Simulation summary

BaIr4B4 (space group P42/n)
functional: r²SCAN
volume of the unit cell (18 atoms): 241.9 Å³

Ta2BSe2 (space group No. 166)
functional: r²SCAN+rVV10
volume of the unit cell (hexagonal axes, 15 atoms): 267.1 Å³
volume per atom: 17.81 Å³

InBa2O3Cl (space group No. 129)
functional: r²SCAN+rVV10
volume of the unit cell: 266.3 Å³
number of atoms in the cell: 14
volume per atom: 19.02 Å³

Heusler InPd2Sc
functional: BEEF-vdW
volume of the unit cell: 290.9 Å³
number of formula units Z: 4

WO3 (space group No. 204)
functional: GGA-PBEsol
volume of the unit cell (Z = 2): 110.5 Å³

NaCe3Br8 (space group R-3m)
functional: r²SCAN+U
volume of the unit cell (hexagonal axes): 1302 Å³
number of formula units Z: 3

Ti2CaSrO6 (space group No. 26)
functional: r²SCAN
volume of the unit cell: 232.2 Å³
number of formula units Z: 2

GaAl3Te10 (space group No. 8)
functional: rev-vdW-DF2
volume of the unit cell: 904.5 Å³
number of formula units Z: 2
volume per atom: 32.30 Å³

TaNbSe4 (space group C2/m)
functional: r²SCAN+rVV10
volume of the unit cell: 264.8 Å³
number of atoms in the cell: 12

BiAuPtBaSb (space group No. 11)
functional: GGA-PBEsol
volume of the unit cell: 256.6 Å³
number of atoms in the cell: 10

K3As11 (space group No. 5)
functional: r²SCAN
volume of the unit cell (Z = 2): 964.3 Å³

BiIr2Ti2Sb (space group No. 115)
functional: optB88-vdW
volume of the unit cell: 123.5 Å³
number of atoms in the cell: 6

SnCrAgS4 (space group No. 10)
functional: PET-OMat-S (machine-learned potential)
volume of the unit cell: 148.9 Å³
number of formula units Z: 1

SnHgCu2S2Se2 (space group No. 42)
functional: r²SCAN
volume of the unit cell (32 atoms): 735.4 Å³

BiSn4Au5 (space group No. 156)
functional: HSE
volume of the unit cell: 244.3 Å³
number of formula units Z: 1

GaAgCl4 (space group No. 82)
functional: vdW-DF
remark: doubtful: it relaxed to a cell whose proportions differ from the given one's by over 8%
volume of the unit cell: 364.7 Å³
number of formula units Z: 2
volume per atom: 30.39 Å³